Computed values

r2SCAN gives Sc6P2S3 in C2/m a field gradient Vzz (P) of -0.32 ×10²¹ V/m² and a field gradient's asymmetry (P) of 0.61.

r²SCAN+rVV10 gives UH12C8O6 in P-1 a field gradient Vzz (U) of 95.2 ×10²¹ V/m² and a field gradient's asymmetry (U) of 0.32.

r2SCAN predicts that Al2Pd4YCa in P-6m2 has a field gradient Vzz (Ca) of -2.80 ×10²¹ V/m², a field gradient's asymmetry (Ca) of 0.00, a quadrupole coupling size (Ca) of 2.77 MHz, a highest NQR line (Ca) of 0.593 MHz, a field gradient Vzz (Y) of -5.96 ×10²¹ V/m² and a field gradient's asymmetry (Y) of 0.00.

r2SCAN gives GaIr in C2/m a field gradient Vzz (Ga) of -5.56 ×10²¹ V/m², a field gradient's asymmetry (Ga) of 0.27, a quadrupole coupling size (Ga) of 23.0 MHz and a highest NQR line (Ga) of 11.6 MHz.

r2SCAN gives Pd2Co7La3 in R-3m a field gradient Vzz (Pd) of -9.72 ×10²¹ V/m², a field gradient's asymmetry (Pd) of 0.00, a quadrupole coupling size (Pd) of 155 MHz and a highest NQR line (Pd) of 46.6 MHz.

r²SCAN+U gives VKOF3 in C2/m a field gradient Vzz (V) of -4.88 ×10²¹ V/m², a field gradient's asymmetry (V) of 0.20, a quadrupole coupling size (V) of 6.14 MHz, a highest NQR line (V) of 1.31 MHz, a field gradient Vzz (O) of -2.24 ×10²¹ V/m² and a field gradient's asymmetry (O) of 0.68.

r²SCAN+rVV10 gives C26H24Cd2N6O14 in P-1 a field gradient Vzz (Cd) of -11.0 ×10²¹ V/m² and a field gradient's asymmetry (Cd) of 0.20.

r2SCAN gives CrLiNa2H6 in Fm-3m a field gradient Vzz (Na) of 0.00 ×10²¹ V/m², a field gradient Vzz (Li) of 0.00 ×10²¹ V/m², a field gradient Vzz (Cr) of -0.014 ×10²¹ V/m², a field gradient's asymmetry (Cr) of 0.00, a quadrupole coupling size (Cr) of 0.049 MHz and a highest NQR line (Cr) of 0.025 MHz.

r2SCAN predicts that Pt8Rh2Sb in C2/m has a field gradient Vzz (Rh) of -1.55 ×10²¹ V/m², a field gradient Vzz (Sb) of -2.15 ×10²¹ V/m², a field gradient's asymmetry (Sb) of 0.20, a quadrupole coupling size (Sb) of 28.3 MHz and a highest NQR line (Sb) of 8.41 MHz.

r²SCAN+rVV10 gives Bi6YLa5 in C2/m a field gradient Vzz (Y) of 0.10 ×10²¹ V/m² and a field gradient's asymmetry (Y) of 0.64.

r²SCAN+U gives PdFe2Na3O6 in C2/m a field gradient Vzz (Fe) of 3.71 ×10²¹ V/m² and a field gradient's asymmetry (Fe) of 0.59.

r²SCAN+rVV10 gives tellurium disulfide (TeS2) in Pbcn a field gradient Vzz (Te) of -26.7 ×10²¹ V/m², a field gradient's asymmetry (Te) of 0.22, a field gradient Vzz (S) of -16.6 ×10²¹ V/m², a field gradient's asymmetry (S) of 0.89, a quadrupole coupling size (S) of 27.9 MHz and a highest NQR line (S) of 15.7 MHz.

r2SCAN gives Au5Cu in P-62m a field gradient Vzz (Cu) of -0.41 ×10²¹ V/m², a field gradient's asymmetry (Cu) of 0.00, a quadrupole coupling size (Cu) of 2.18 MHz and a highest NQR line (Cu) of 1.09 MHz.

r2SCAN gives ScKGe2O6 in C2/c a field gradient Vzz (K) of 1.97 ×10²¹ V/m², a field gradient's asymmetry (K) of 0.65, a quadrupole coupling size (K) of 2.87 MHz, a highest NQR line (K) of 1.53 MHz, a field gradient Vzz (Sc) of 1.86 ×10²¹ V/m² and a field gradient's asymmetry (Sc) of 0.65.

r2SCAN predicts that BiPd8Mg2 in C2/m has a field gradient Vzz (Mg) of -0.41 ×10²¹ V/m², a field gradient's asymmetry (Mg) of 0.46, a quadrupole coupling size (Mg) of 1.95 MHz, a highest NQR line (Mg) of 0.563 MHz, a field gradient Vzz (Bi) of -21.1 ×10²¹ V/m² and a field gradient's asymmetry (Bi) of 0.12.

r2SCAN predicts that Cu2Ca2SrSi2 in R-3m has a field gradient Vzz (Si) of 2.19 ×10²¹ V/m² and a field gradient's asymmetry (Si) of 0.00.

r²SCAN+U+rVV10 gives Tl2CaFeCl6 in P21/c a field gradient Vzz (Fe) of 19.6 ×10²¹ V/m² and a field gradient's asymmetry (Fe) of 0.03.

r²SCAN+rVV10 gives CdNaFrSe2 in I-4m2 a field gradient Vzz (Cd) of 3.19 ×10²¹ V/m², a field gradient's asymmetry (Cd) of 0.00, a field gradient Vzz (Se) of -18.8 ×10²¹ V/m² and a field gradient's asymmetry (Se) of 0.91.

r2SCAN predicts that Sn2Au6Sr3Si in P-3m1 has a field gradient Vzz (Sn) of -12.4 ×10²¹ V/m², a field gradient's asymmetry (Sn) of 0.00, a field gradient Vzz (Si) of 1.47 ×10²¹ V/m² and a field gradient's asymmetry (Si) of 0.00.

r2SCAN predicts that GaCuBaGe2 in I-4m2 has a field gradient Vzz (Ba) of 3.76 ×10²¹ V/m², a field gradient's asymmetry (Ba) of 0.00, a quadrupole coupling size (Ba) of 21.4 MHz, a highest NQR line (Ba) of 10.7 MHz, a field gradient Vzz (Cu) of -1.68 ×10²¹ V/m² and a field gradient's asymmetry (Cu) of 0.00.

r²SCAN+rVV10 gives zirconium disulphide (ZrS2) in R-3m a field gradient Vzz (Zr) of -0.47 ×10²¹ V/m², a field gradient's asymmetry (Zr) of 0.00, a quadrupole coupling size (Zr) of 1.98 MHz and a highest NQR line (Zr) of 0.595 MHz.

r²SCAN+rVV10 gives Ag2Te2Se3 in P-1 a field gradient Vzz (Ag) of -9.04 ×10²¹ V/m², a field gradient's asymmetry (Ag) of 0.12, a field gradient Vzz (Te) of -88.3 ×10²¹ V/m² and a field gradient's asymmetry (Te) of 0.11.

r2SCAN gives KLa(SO4)2·H2O in P3221 a field gradient Vzz (S) of 0.28 ×10²¹ V/m², a field gradient's asymmetry (S) of 0.39, a quadrupole coupling size (S) of 0.462 MHz and a highest NQR line (S) of 0.237 MHz.

r2SCAN predicts that Sn2CuEu in Cmcm has a field gradient Vzz (Eu) of 3.95 ×10²¹ V/m², a field gradient's asymmetry (Eu) of 0.68, a quadrupole coupling size (Eu) of 86.3 MHz, a highest NQR line (Eu) of 24.1 MHz, a field gradient Vzz (Cu) of -0.92 ×10²¹ V/m² and a field gradient's asymmetry (Cu) of 0.45.

r2SCAN gives Ag2BiF5 in Pnma a field gradient Vzz (Ag) of 4.72 ×10²¹ V/m², a field gradient's asymmetry (Ag) of 0.39, a field gradient Vzz (Bi) of -17.5 ×10²¹ V/m², a field gradient's asymmetry (Bi) of 0.45, a quadrupole coupling size (Bi) of 179 MHz and a highest NQR line (Bi) of 29.3 MHz.

r2SCAN predicts that Rh5Mg2GeP2 in P4/mbm has a field gradient Vzz (Mg) of 1.14 ×10²¹ V/m², a field gradient's asymmetry (Mg) of 0.58, a quadrupole coupling size (Mg) of 5.48 MHz, a highest NQR line (Mg) of 1.55 MHz, a field gradient Vzz (Ge) of -1.73 ×10²¹ V/m² and a field gradient's asymmetry (Ge) of 0.00.

r²SCAN+rVV10 predicts that C28H28CuN14 in P-1 has a field gradient Vzz (Cu) of -11.1 ×10²¹ V/m², a field gradient's asymmetry (Cu) of 0.03, a quadrupole coupling size (Cu) of 58.9 MHz and a highest NQR line (Cu) of 29.5 MHz.

r2SCAN gives Rh2BaGe2 in Fddd a field gradient Vzz (Ba) of 10.4 ×10²¹ V/m², a field gradient's asymmetry (Ba) of 0.63, a quadrupole coupling size (Ba) of 59.1 MHz, a highest NQR line (Ba) of 31.5 MHz, a field gradient Vzz (Rh) of -2.39 ×10²¹ V/m² and a field gradient's asymmetry (Rh) of 0.78.

r2SCAN gives AuKCsF6 in Cm a field gradient Vzz (Cs) of -1.70 ×10²¹ V/m², a field gradient's asymmetry (Cs) of 0.30, a quadrupole coupling size (Cs) of 0.141 MHz, a highest NQR line (Cs) of 0.030 MHz, a field gradient Vzz (K) of 0.51 ×10²¹ V/m² and a field gradient's asymmetry (K) of 0.92.

r2SCAN predicts that diiron arsenide (Fe2As) in P4/nmm has a field gradient Vzz (As) of -7.52 ×10²¹ V/m², a field gradient's asymmetry (As) of 0.00, a quadrupole coupling size (As) of 56.5 MHz and a highest NQR line (As) of 28.3 MHz.

r2SCAN gives NbTiHf in C2/m a field gradient Vzz (Hf) of -12.1 ×10²¹ V/m², a field gradient's asymmetry (Hf) of 0.74, a quadrupole coupling size (Hf) of 990 MHz, a highest NQR line (Hf) of 200 MHz, a field gradient Vzz (Ti) of 1.85 ×10²¹ V/m² and a field gradient's asymmetry (Ti) of 0.61.

r2SCAN predicts that Ti3Zr2Si4 in P21/c has a field gradient Vzz (Zr) of -2.39 ×10²¹ V/m², a field gradient's asymmetry (Zr) of 0.60, a quadrupole coupling size (Zr) of 10.2 MHz and a highest NQR line (Zr) of 2.87 MHz.